formula  symmetry  system  method  remark  result
Li-Lu-Pd-Sn compound LiLuPdSn  F-43m, no. 216  -  SG4  -  C44 78.76 GPa; Voigt-Reuss-Hill Poisson ratio ν_VRH 0.258; polycrystalline longitudinal sound velocity 4.247 km s⁻¹; polycrystalline shear wave velocity 2.426 km s⁻¹; Debye temperature from elastic wave velocities 307.4 K
Ti-Fe-Tl compound TiFe3Tl2  P4/mmm, no. 123  -  r2SCAN-L  doubtful: it includes the strain energy of another functional's geometry  ΔEf 0.37 eV atom⁻¹
silver bismuth selenide (AgBi3Se5)  C2/m, no. 12  -  r2SCAN+rVV10  -  me* 0.26 m_e
Ge6SSeTe4  Pm, no. 6  -  r2SCAN  -  lattice parameter along the a axis 7.776 Å; length of lattice vector b 4.074 Å; unit-cell parameter c 10.08 Å
barium palladium bismuth phosphide (Ba2Pd6BiP)  Pmmn, no. 59  -  r2SCAN  -  magnitude of the Bi quadrupole coupling constant 165 MHz; Bi NQR frequency ν_NQR (highest line) 25.8 MHz; Vzz at the P nucleus 1.65 ×10²¹ V/m²; EFG asymmetry (P) 0.29
lanthanum cerium copper oxide (La3CeCu2O8)  P4mm, no. 99  -  r2SCAN+U  -  ΔEf -3.00 eV atom⁻¹
a-Si2N2O  -  C in an interstitial position (C_i), average over sites  r2SCAN  the same calculation in HSE06 failed its lab check in oxides; a learned potential made the glass  (+/2+) defect level above the top of the valence band 0.73 eV; (0/+) defect level above the top of the valence band 0.38 eV; (-/0) defect level above the top of the valence band 2.16 eV; (2-/-) defect level above the top of the valence band 2.58 eV; (0/2+) defect level above the top of the valence band 0.55 eV; (2-/0) defect level above the top of the valence band 2.37 eV
amorphous SiO2  -  interstitial Au, mean over sites, Fermi level at the valence band's top, against fcc Au  r2SCAN  the same calculation in HSE06 failed its lab check; a learned potential made the glass  formation energy in charge state +2 0.92 eV; formation energy in charge state +1 0.16 eV; formation energy in charge state 0 3.08 eV; formation energy in charge state -1 6.95 eV
half-Heusler ZrCoBi  -  -  r2SCAN  -  Fröhlich α (electrons) 0.478; stabilisation energy of the electron polaron 16 meV; electron polaron effective mass 1.7 m_e; valence-band Fröhlich constant 0.416; hole polaron binding energy 14 meV; hole effective mass including the polaron correction 1.4 m_e
yttrium rhodium tin phosphide (YRh5SnP2)  P4/mmm, no. 123  -  r2SCAN  -  resistivity–mean free path product along the worst axis 114 ×10⁻¹⁶ Ω m²
bismuth scandium sulfide (BiScS3)  R3c, no. 161  -  r2SCAN + SOC  The undoped crystal's own electrons and holes change the coefficient by 10 μV/K or more up to 10¹⁸ per cm³ at 900 K, and the second set's often at heavier doping and lower temperature too. Those values hang on the gap, and on giving electrons and holes the same relaxation time. r2SCAN usually makes a gap too narrow. HSE06 gives these bands a gap of 1.61 eV  σaa/τ at zero doping and T = 600 K 6.1e-05 ×10¹⁸ per Ω m s; σaa/τ at zero doping and T = 900 K 0.0054 ×10¹⁸ per Ω m s; undoped electrical conductivity over relaxation time along the c axis at 600 K 8.8e-05 ×10¹⁸ per Ω m s; undoped electrical conductivity over relaxation time along the c axis at 900 K 0.0070 ×10¹⁸ per Ω m s
δ-AuSn  P63/mmc  (0001) surface, ending in half a plane of Sn over Au  r2SCAN  -  half the trace of the surface stress tensor (tensile positive) 1.9 N/m
cuprite Cu2O  -  Fe_i diffusion, q=+1, unpaired electrons: 3  HSE06  The search reached its limit of time before it had tried every likely hop, so a lower path is likelier than usual; The lowest form's or the saddle's largest moves, in the smaller cell and then in HSE06, add up to over 0.8 Å, so HSE06's value is less sure  energy barrier for three-dimensional migration 0.82 eV
Pt-Ga-Sn compound Pt2GaSn  P-6m2, no. 187  -  r2SCAN  -  shear modulus G 42.1 GPa; elastic modulus (E) 115 GPa; ν 0.37; crystallographic density Dx 12.8 g/cm^3; bulk modulus −V(∂P/∂V) 148 GPa; universal anisotropy index A^U 3.1
KLiTlMgSbSe4  R3m, no. 160  -  HSE06  -  calculated energy gap 1.06 eV
BaAsTeO6  P312, no. 149  -  r2SCAN  -  Vzz at the Ba nucleus -12.8 ×10²¹ V/m²; EFG asymmetry (Ba) 0.00; magnitude of the Ba quadrupole coupling constant 72.8 MHz; Ba NQR frequency ν_NQR (highest line) 36.4 MHz; Vzz at the As nucleus 0.44 ×10²¹ V/m²; EFG asymmetry (As) 0.00